First-principles data

When tetragonal MoWGe (#119) is calculated with SevenNet-l3i5 (machine-learned potential), the conventional cell volume (Z = 4) is 204.5 Å³.
We ran r²SCAN on orthorhombic NiTbGe (#62) and found that its conventional cell volume (12 atoms) is 212.3 Å³ and its volume per atom is 17.69 Å³.
We ran r²SCAN on Na2Be3H8 (C2) and found that its conventional cell volume (Z = 2) is 281.3 Å³.
We ran r²SCAN on tetragonal RhLaSi₃ (#107) and found that its conventional cell volume (Z = 2) is 180.1 Å³.
We ran PBEsol on trigonal Ni₅Al₄Ru (#156) and found that its conventional cell volume (10 atoms) is 125.7 Å³.
We ran r²SCAN on orthorhombic AlInSiO₄ (#33) and found that its conventional cell volume is 424.8 Å³, its number of formula units Z is 4 and its volume per atom is 15.17 Å³.
We ran r²SCAN on orthorhombic Rb₆Fr₂Te₃Se (#42) and found that its conventional cell volume is 2531 Å³ and its number of atoms in the cell is 48.
When orthorhombic AcLi₂BSe₂S₂ (#42) is calculated with r²SCAN, the conventional cell volume (32 atoms) is 651.7 Å³.